RPA, on RPBE's structures gives ZnIr2Zr(001) surface (space group Cmcm) an adsorption energy of CO in the random phase approximation of -1.79 eV. RPA, on RPBE's structures gives AgY2Se(010) surface (space group Cmcm) an adsorption energy of CO in the random phase approximation of -0.40 eV.